Computed values

* MgHgTe<sub>2</sub> (Pmn2<sub>1</sub>, no. 31), (100) surface, 11.5 Å film: DFT-LDA surface electron affinity 4.3 eV
* AlSi<sub>4</sub>C<sub>4</sub>N (R3m, no. 160): r2SCAN meta-GGA shear modulus 182 GPa, Young's modulus 429 GPa